| Crystal | Symmetry | Case | experiment | Functional | Remark | Result |
|---|---|---|---|---|---|---|
| BiRhBr6 | C2 | ultrathin sheet, 2L | - | LDA | - | surface electron affinity χ 5.08 eV |
| LiLa2SbO6 | P21/c | holes | - | r²SCAN with spin–orbit coupling | - | Seebeck coefficient at 600 K and a carrier concentration of 1e+18 cm⁻³ 822 uV/K; Seebeck coefficient at 600 K and a carrier concentration of 1e+19 cm⁻³ 623 uV/K; Seebeck coefficient at 600 K and a carrier concentration of 1e+20 cm⁻³ 425 uV/K; Seebeck coefficient at 600 K and a carrier concentration of 1e+21 cm⁻³ 227 uV/K |
| ThN(110)/In2O3(110) | - | - | - | r²SCAN+rVV10 | - | shortest interatomic distance across the interface 2.16 Å; interfacial dipole energy -0.84 eV |
| MnP-type nickel monosilicide | - | - | NiSi (Pnma): Young's modulus 132 GPa (average in polycrystalline thin film) | r²SCAN+D4 | - | isotropic shear modulus 93.5 GPa; isotropic Young's modulus 240 GPa; polycrystalline Poisson's ratio ν 0.284; C11 304 GPa; C12 180 GPa; C13 97.0 GPa |
| PdPt2 | I4/mmm | - | - | r²SCAN | metallic, and in good metals electrons carry most of the heat | carrier thermal conductivity at 300 K according to the Wiedemann–Franz law 67 W/(m K); K/G 3.87; longitudinal sound velocity vL 4.16 km s⁻¹; shear sound velocity 1.82 km s⁻¹; vm 2.06 km s⁻¹; ΘD 248 K; κL,min 0.71 W/(m K) |
| Ti8CoIr | P4/m | (1,1) superlattice | - | SG4 | - | calculated band gap 0.00 eV |
| BaSr2Tl4O9 | R32 | - | - | MACE-MPA-0+D3(BJ) (machine-learned potential) | without LO-TO splitting | highest phonon wavenumber at q = 0 (without LO–TO splitting) 518 cm-1 |
| YSc2Zr | C2/m | - | - | r²SCAN | - | net magnetization 0.00 Bohr magnetons per atom |
| ScHfIrZn | F-43m | - | - | r²SCAN | - | wavelength of the reflectance dip 520 nm; R_min at the reflectivity dip 33 % |
| LaNiBi | F-43m | - | - | r²SCAN | - | rigidity modulus 40.2 GPa; Young's modulus 103 GPa; Poisson's coefficient ν 0.28; ρ_calc 8.96 g/cm3; bulk modulus under hydrostatic loading 76.7 GPa; A^U 1.3 |
| ordered GeSe0.875S0.125 | P-1 | substitutional As impurity at the Ge site (As_Ge), 2i position, fractional coordinates 0.35, 0.46, 0.12 | - | r²SCAN+rVV10 with HSE06 band edges | - | E_ZPL (electron capture, initial charge 0) 0.71 eV; relaxation energy for electron capture in charge state 0 0.50 eV; average phonon energy ⟨ħω⟩ for electron trapping at a defect of charge 0 6 meV; lower-bound estimate of the Huang–Rhys parameter S for electron trapping in charge state 0 79.2; classical barrier for nonradiative electron capture in the 0 charge state 0.02 eV |
| SrCu10In | Pmmm | - | - | r²SCAN | - | abs(CQ) for In 260 MHz; In NQR frequency ν_NQR (highest line) 43.2 MHz |